Simulation summary

Ti3VC2Sb2 (P3m1), 121Sb Mössbauer spectrum
functional: DFT (r2SCAN)
mean isomer shift against InSb: 0.02 mm/s